AgAuCd<sub>4</sub>Ga<sub>2</sub>O<sub>8</sub> [C2, monoclinic] was studied in r²SCAN, where its conventional cell volume (Z = 2) equals 482.4 Å³.
Within PET-MAD-S 1.6 (machine-learned potential), Ta<sub>2</sub>NbC<sub>3</sub> [P-3m1, trigonal] is found to have a cell volume V (Z = 1) of 67.07 Å³.
Within vdW-DF-cx, Sc6MgCdC2 [Fm-3m] is found to have a unit cell volume of 753.8 Å³ and a number of formula units Z of 4.
SnHg<sub>4</sub>Se<sub>5</sub> [I-4, tetragonal] was studied in r²SCAN, where its cell volume (20 atoms) equals 621.3 Å³.
Within optB88-vdW, ordered SnS<sub>0.375</sub>Se<sub>0.375</sub>Te<sub>0.25</sub> [Pm, monoclinic] is found to have a unit-cell volume of 487.8 Å³, a number of atoms in the cell of 16 and a volume per atom of 30.48 Å³.
LuAs2O4Cl [P4/mmm] was studied in MACE-MPA-0 (machine-learned potential), where its cell volume V (8 atoms) equals 110.6 Å³ and its volume per atom equals 13.83 Å³.
Within GGA-PBEsol, TaIrGe [P4/nmm, tetragonal] is found to have a unit cell volume (Z = 2) of 112.5 Å³ and a volume per atom of 18.74 Å³.
Zr3ZnIn [P21/m] was studied in r²SCAN, where its volume of the unit cell (Z = 2) equals 209.5 Å³.
PdMg<sub>4</sub> [Ccce, orthorhombic] was studied in GGA-PBE, where its volume of the conventional unit cell equals 448.4 Å³ and its number of atoms in the cell equals 20.
Within r²SCAN+rVV10, Mg<sub>3</sub>SiPN<sub>5</sub> [P2<sub>1</sub>, monoclinic] is found to have a unit cell volume of 214.6 Å³ and a number of atoms in the cell of 20.
Within SevenNet-l3i5 (machine-learned potential), Pb2PtO2F2 [I4/mmm] is found to have a cell volume V of 233.3 Å³ and a number of atoms in the cell of 14.
Within GGA-PBEsol, Al2Ir [P4/mmm] is found to have a unit cell volume of 50.60 Å³ and a number of atoms in the cell of 3.
MnAu<sub>5</sub>Al [P4/mmm, tetragonal] was studied in SevenNet-l3i5 (machine-learned potential), where its unit cell volume (Z = 1) equals 127.4 Å³ and its volume per atom equals 18.20 Å³.
Within r²SCAN, TiNb2O6 [Pmn21] is found to have a unit cell volume of 204.3 Å³ and a number of formula units Z of 2.
Sc<sub>4</sub>Ru<sub>7</sub>Ge<sub>6</sub> [Im-3m, cubic] was studied in r²SCAN, where its cell volume (34 atoms) equals 533.5 Å³.
Within r²SCAN+SOC, CaZn<sub>2</sub>GaAl [I-4m2, tetragonal] is found to have a cell volume V (10 atoms) of 187.7 Å³.
Within SCAN, Mn<sub>2</sub>CoZnC [P4/mmm, tetragonal] (remark: doubtful) is found to have a volume of the unit cell of 57.96 Å³, a number of formula units Z of 1 and a volume per atom of 11.59 Å³.
Cu<sub>2</sub>HgPbS<sub>3</sub>Se [Cm, monoclinic] was studied in MACE-MPA-0 (machine-learned potential), where its cell volume (Z = 2) equals 377.8 Å³.
Within GGA-PBEsol, RuFeP<sub>4</sub> [P2/m, monoclinic] is found to have a conventional cell volume (Z = 1) of 79.95 Å³.
Mg<sub>4</sub>ZnSSe<sub>4</sub> [P1, triclinic] was studied in LDA, where its unit cell volume equals 245.1 Å³ and its number of formula units Z equals 1.
Within SevenNet-l3i5 (machine-learned potential), Cs<sub>2</sub>La<sub>2</sub>ZnCdTe<sub>6</sub> [Amm2, orthorhombic] is found to have a conventional cell volume of 986.3 Å³ and a number of formula units Z of 2.
TiVMoSnS<sub>8</sub> [P2/m, monoclinic] was studied in HSE06+D3(BJ), where its unit cell volume (12 atoms) equals 222.2 Å³.
Within mBEEF, Li<sub>8</sub>Ge [I4/mmm, tetragonal] is found to have a cell volume (18 atoms) of 304.8 Å³ and a volume per atom of 16.94 Å³.
Pb<sub>3</sub>SnO [Pm-3m, cubic] was studied in r²SCAN+rVV10, where its cell volume (Z = 1) equals 126.2 Å³ and its volume per atom equals 25.24 Å³.